Computed values

compound, symmetry, method, density of states at the Fermi energy [per eV per atom]
orthorhombic CaMgAuIn, "Cmc2_1, orthorhombic", r2SCAN, 0.41
rhombohedral PaHIBr, "R3m, rhombohedral", r²SCAN+rVV10, 0.055
ZrTiAl, Cmcm, r2SCAN, 0.68
monoclinic AgGe3Te4, "Pm, monoclinic", r²SCAN+rVV10, 0.34